Computed values

compound & space group & functional & result \\
\hline
Nb$_{2}$W$_{2}$GeSi$_{7}$ & P4mm, No. 99 & MACE-MPA-0 (machine-learned potential) & volume of the conventional unit cell (12 atoms) 171.1 Å³ \\
YTe$_{5}$ & P4/nmm, No. 129 & r²SCAN+rVV10 & volume of the conventional unit cell (Z = 2) 382.4 Å³ \\
normal spinel dimagnesium titanate & - & TPSS & volume of the conventional unit cell (Z = 8) 599.0 Å³ \\
Ru$_{2}$CaP$_{2}$ & I4/mmm, No. 139 & DFT-r2SCAN & volume of the conventional unit cell (Z = 2) 161.6 Å³; volume per atom 16.16 Å³ \\